compound & symmetry & system & theory & remark & result \\
\hline
beta-MoSi2 & P6222 & electrons & r²SCAN+SOC & The undoped crystal's own electrons and holes change the coefficient by 10 μV/K or more up to 10¹⁹ per cm³ at 300 K, up to 10²⁰ at 600 K and up to 10²⁰ at 900 K, and the second set's often at heavier doping and lower temperature too. Those values, of which some even have their sign reversed, hang on the gap, and on giving electrons and holes the same relaxation time. HSE06 gives these bands a gap of 0.54 eV & thermoelectric power at room temperature and a carrier density of 1e+18 cm⁻³ -159 μV K⁻¹; thermoelectric power at room temperature and a carrier density of 1e+19 cm⁻³ -270 μV K⁻¹; thermoelectric power at room temperature and a carrier density of 1e+20 cm⁻³ -112 μV K⁻¹; thermoelectric power at room temperature and a carrier density of 1e+21 cm⁻³ -25 μV K⁻¹ \\
ε-GaSe & - & free holes & HSE06+SOC & - & thermoelectric power at room temperature and a carrier density of 1e+18 cm⁻³ 429 μV K⁻¹; thermoelectric power at room temperature and a carrier density of 1e+19 cm⁻³ 237 μV K⁻¹; thermoelectric power at room temperature and a carrier density of 1e+20 cm⁻³ 84 μV K⁻¹; thermoelectric power at room temperature and a carrier density of 1e+21 cm⁻³ 6 μV K⁻¹ \\
SiSeS & Ima2, #46 & n-type conduction & HSE06+SOC & - & thermoelectric power at room temperature and a carrier density of 1e+18 cm⁻³ -502 μV K⁻¹; thermoelectric power at room temperature and a carrier density of 1e+19 cm⁻³ -306 μV K⁻¹; thermoelectric power at room temperature and a carrier density of 1e+20 cm⁻³ -125 μV K⁻¹; thermoelectric power at room temperature and a carrier density of 1e+21 cm⁻³ -33 μV K⁻¹ \\
Ca7NbSi2N9 & P21/m, #11 & n-type conduction & r²SCAN+SOC & - & thermoelectric power at room temperature and a carrier density of 1e+18 cm⁻³ -483 μV K⁻¹; thermoelectric power at room temperature and a carrier density of 1e+19 cm⁻³ -288 μV K⁻¹; thermoelectric power at room temperature and a carrier density of 1e+20 cm⁻³ -117 μV K⁻¹; thermoelectric power at room temperature and a carrier density of 1e+21 cm⁻³ -21 μV K⁻¹ \\
CsSnSe3 & P-1, #2 & n-type conduction & r²SCAN+SOC & - & thermoelectric power at room temperature and a carrier density of 1e+18 cm⁻³ -459 μV K⁻¹; thermoelectric power at room temperature and a carrier density of 1e+19 cm⁻³ -265 μV K⁻¹; thermoelectric power at room temperature and a carrier density of 1e+20 cm⁻³ -104 μV K⁻¹; thermoelectric power at room temperature and a carrier density of 1e+21 cm⁻³ -33 μV K⁻¹ \\
BiSiTe3 & P-31m, #162 & n-type conduction & r²SCAN+SOC & The undoped crystal's own electrons and holes change the coefficient by 10 μV/K or more up to 10¹⁸ per cm³ at 600 K and up to 10¹⁹ at 900 K, and the second set's often at heavier doping and lower temperature too. Those values hang on the gap, and on giving electrons and holes the same relaxation time. r2SCAN usually makes a gap too narrow. HSE06 gives these bands a gap of 0.34 eV & thermoelectric power at room temperature and a carrier density of 1e+18 cm⁻³ -263 μV K⁻¹; thermoelectric power at room temperature and a carrier density of 1e+19 cm⁻³ -110 μV K⁻¹; thermoelectric power at room temperature and a carrier density of 1e+20 cm⁻³ -46 μV K⁻¹ \\
LiGaAs2O7 & C2, #5 & n-type conduction & HSE06+SOC & - & thermoelectric power at room temperature and a carrier density of 1e+18 cm⁻³ -372 μV K⁻¹; thermoelectric power at room temperature and a carrier density of 1e+19 cm⁻³ -185 μV K⁻¹; thermoelectric power at room temperature and a carrier density of 1e+20 cm⁻³ -54 μV K⁻¹ \\
AgCu2VSe4 & P-42m, #111 & free holes & r²SCAN+SOC & The undoped crystal's own electrons and holes change the coefficient by 10 μV/K or more up to 10¹⁹ per cm³ at 900 K, and the second set's often at heavier doping and lower temperature too. Those values hang on the gap, and on giving electrons and holes the same relaxation time. r2SCAN usually makes a gap too narrow. HSE06 gives these bands a gap of 1.59 eV & thermoelectric power at room temperature and a carrier density of 1e+18 cm⁻³ 540 μV K⁻¹; thermoelectric power at room temperature and a carrier density of 1e+19 cm⁻³ 345 μV K⁻¹; thermoelectric power at room temperature and a carrier density of 1e+20 cm⁻³ 169 μV K⁻¹; thermoelectric power at room temperature and a carrier density of 1e+21 cm⁻³ 58 μV K⁻¹ \\